{"compound": "Pd3Se4", "space_group": "C2/m", "method": "r2SCAN", "volume [A^3/atom]": 19.7}